DFT results

SrSnAs2 (space group P21/c)
functional: DFT-r2SCAN
conventional cell volume (16 atoms): 494.6 Å³
volume per atom: 30.91 Å³

LaScF6 (space group P-3m1)
functional: PET-MAD-S 1.6 (machine-learned potential)
conventional cell volume: 118.8 Å³
number of atoms in the cell: 8
volume per atom: 14.85 Å³

MnNiCuIn (space group #216)
functional: DFT-r2SCAN
conventional cell volume: 226.2 Å³
number of formula units Z: 4
volume per atom: 14.14 Å³

LuTaSe4 (space group #115)
functional: DFT-PBE
conventional cell volume (6 atoms): 145.4 Å³

Fe2Tl2As (space group #42)
functional: DFT-PBE
conventional cell volume: 435.4 Å³
number of formula units Z: 4

Hf2AgNi3Al2 (space group #115)
functional: r2SCAN+rVV10
conventional cell volume (Z = 1): 117.1 Å³
volume per atom: 14.63 Å³

alpha-TiPt
functional: MACE-MPA-0 (machine-learned potential)
conventional cell volume (4 atoms): 62.54 Å³
volume per atom: 15.64 Å³

SrAg2AlSe4 (space group I222)
functional: DFT-PBEsol
conventional cell volume: 381.1 Å³
number of formula units Z: 2
volume per atom: 23.82 Å³